Computed values

LiZrIrNi (F4̄3m, no. 216) | HSE06 | lowest ω_opt(Γ) (< 0 if imaginary): 148.5 cm^-1
Ga₂AlSb₃ (P3m1, no. 156) | MACE-MPA-0 (machine-learned potential) | lowest ω_opt(Γ) (< 0 if imaginary): 29.79 cm^-1
Ni₄PtAl₅ (P4/mmm, no. 123) | HSE06 | lowest ω_opt(Γ) (< 0 if imaginary): 69.36 cm^-1
Ga5PAs3Sb (R3m), +0.75% uniaxial strain along [11-20] | PET-OMat-S (machine-learned potential) | lowest ω_opt(Γ) (< 0 if imaginary): 38.79 cm^-1